Calculated properties

PbPtTe [No. 198] by r2SCAN+rVV10, harmonic, at constant volume -> harmonic heat capacity C_V at 298 K (r2SCAN) 72.9 J/(mol K)
Ca3NiSb3 [No. 12] by r2SCAN+rVV10 -> E_hull 83 meV/atom, energy of cohesion 3.73 eV per atom, DOS(E_F) 0.38 per eV per atom, unrenormalized Sommerfeld coefficient γ_0 6.30 mJ/(mol K²), calculated density 5.01 g/cm3, formation enthalpy with spin-orbit coupling -0.883 eV per atom
Ir4NiCu [P3m1] by PBEsol+DMFT -> Sommerfeld coefficient γ 21.000 mJ/(mol K²)
CoIr2Ni3GeSi5 [No. 25] by PBEsol+DMFT -> Sommerfeld coefficient γ 21.86 mJ/(mol K²)
TiPtAuCu (100) surface [No. 119], 9.7 Å thin film by PBEsol+DMFT -> Sommerfeld coefficient γ 8.264 mJ/(mol K²)
Ni2Cu [C2/c], (001) surface, 10.1 Å film by PBEsol+DMFT -> Sommerfeld coefficient γ 60.27 mJ/(mol K²)
Y3VPt12 [P4/mmm] by DFT (r2SCAN) -> E_hull 11 meV/atom, energy of cohesion 6.24 eV per atom, DOS(E_F) 0.69 per eV per atom, unrenormalized Sommerfeld coefficient γ_0 25.9 mJ/(mol K²), calculated density 16.65 g/cm3, formation enthalpy with spin-orbit coupling -0.877 eV per atom
W2VSnSe8 [P3m1] by PBEsol+DMFT -> Sommerfeld coefficient γ 25.50 mJ/(mol K²)